{"formula": "F", "sg": "R-3m", "xc": "HSE06+D3", "lowest optical phonon at the zone centre (negative if imaginary) [cm⁻¹]": 37.88}
{"formula": "rhombohedral AgPdSr2", "sg": "#160", "xc": "PET-MAD-S 1.6 (machine-learned potential)", "lowest optical phonon at the zone centre (negative if imaginary) [cm⁻¹]": 66.93}
{"formula": "cubic TlLiCs2Cl6", "sg": "#225", "case": "+1.5% (001) biaxial strain", "xc": "r2SCAN", "lowest optical phonon at the zone centre (negative if imaginary) [cm⁻¹]": 42.31, "mean electronic relative permittivity": 3.157, "long-wavelength refractive index (mean over directions)": 1.777}
{"formula": "monoclinic Au4Ca2Ba2As3P", "sg": "#8", "case": "under 3 GPa", "xc": "PBEsol", "lowest optical phonon at the zone centre (negative if imaginary) [cm⁻¹]": 42.84}
{"formula": "tetragonal In4As2PSb", "sg": "#82", "case": "-1% (001) biaxial strain", "xc": "PBEsol", "lowest optical phonon at the zone centre (negative if imaginary) [cm⁻¹]": 46.09}
{"formula": "Sr3CaBr8", "sg": "I4/mmm", "case": "+3% uniaxial strain along [001]", "xc": "HSE06", "lowest optical phonon at the zone centre (negative if imaginary) [cm⁻¹]": -31.17}
{"formula": "VMo2", "sg": "Cmcm", "xc": "PBEsol", "lowest optical phonon at the zone centre (negative if imaginary) [cm⁻¹]": 150.5, "electron-phonon coupling constant λ": 0.267, "electrons' mean free path at 300 K [nm]": 15.14}
{"formula": "BiSbSTe2", "sg": "Cm", "xc": "rVV10", "lowest optical phonon at the zone centre (negative if imaginary) [cm⁻¹]": 13.03}
{"formula": "hexagonal BaSb", "sg": "#187", "xc": "PBEsol", "lowest optical phonon at the zone centre (negative if imaginary) [cm⁻¹]": 79.88}
{"formula": "hexagonal VNb2Ta2N5", "sg": "#187", "xc": "PET-OMat-S (machine-learned potential)", "lowest optical phonon at the zone centre (negative if imaginary) [cm⁻¹]": 79.15}
{"formula": "tetragonal In3Ge", "sg": "#139", "xc": "PBEsol", "lowest optical phonon at the zone centre (negative if imaginary) [cm⁻¹]": 39.70}
{"formula": "trigonal Sr2TeCl2", "sg": "#164", "xc": "PBEsol", "lowest optical phonon at the zone centre (negative if imaginary) [cm⁻¹]": 80.90, "mean electronic relative permittivity": 4.195, "mean lattice thermal conductivity at 300 K [W/(m K)]": 2.511, "lattice thermal conductivity across the c axis at 300 K [W/(m K)]": 2.461, "lattice thermal conductivity along the c axis at 300 K [W/(m K)]": 2.610, "mean lattice thermal conductivity at 300 K with a single isotope of each element [W/(m K)]": 2.528}